Calculated properties

WY2O6 [P212121]
functional: r2SCAN
volume of the unit cell (72 atoms): 933.8 Å³

Ti3La4O12 [R-3]
functional: r2SCAN+rVV10+SOC
volume of the unit cell (hexagonal axes, Z = 3): 695.1 Å³

Cr2MgO4 [Fd-3m]
functional: vdW-DF-cx
volume of the unit cell: 576.2 Å³
number of atoms in the cell: 56
volume per atom: 10.29 Å³

HfSiC2 [R3m]
functional: r2SCAN
volume of the unit cell (hexagonal axes, Z = 3): 157.3 Å³